Calculated properties

pyrite-type IrO₂ by DFT (PBEsol) -> lowest optical phonon at the zone centre (negative if imaginary) 187.5 cm⁻¹, mean linear thermal expansion coefficient at 300 K 3.982 10⁻⁶/K, mean Grüneisen parameter at 300 K 1.285, heat capacity at constant pressure at 300 K 53.61 J/(mol K), entropy at 298.15 K 46.29 J/(mol K); vs lab value: IrO2 (P42/mnm): linear thermal expansion coefficient = 1.7 10⁻⁶/K (along c, 300 K), heat capacity = 57.3 J/(mol K) (298 K); IrO2 (tetragonal, P42/mnm): standard entropy = 51 J/(mol K) (298 K)
Ga4PAs2Sb (P-42m) by r2SCAN meta-GGA -> lowest optical phonon at the zone centre (negative if imaginary) 77.20 cm⁻¹, mean linear thermal expansion coefficient at 300 K 6.107 10⁻⁶/K, mean Grüneisen parameter at 300 K 0.776, heat capacity at constant pressure at 300 K 185.20 J/(mol K), entropy at 298.15 K 257.60 J/(mol K)